Simulation summary

Within r2SCAN+SOC, the PtPdAgB(11-20) surface [R3m] (7.7 Å slab) (remark: doubtful: it includes the strain energy of another functional's geometry) is found to have a surface energy per unit area of 1.5 J/m2. Within DFT (r2SCAN), Yb2SnNbO6 [C2/m] is found to have a site-projected magnetic moment of Yb of 0.51 Bohr magnetons. Within r2SCAN+rVV10, cubic Au(100) covered by tetragonal Mo2N(001) is found to have a W_sep of 2.85 J/m2, a minimum distance across the interface d_min of 2.42 Å and a ΔΦ (Mo2N relative to Au) of -1.40 eV. Li3Mg2TaO6 [C2/m] was studied in r2SCAN shifted to the HSE06 gap, where its n(0) equals 1.84, its ε_∞ equals 3.39, its index of refraction at 589 nm equals 1.87, its double refraction at long wavelengths equals 0.050, its birefringence at 589 nm equals 0.053 and its Abbe coefficient equals 45.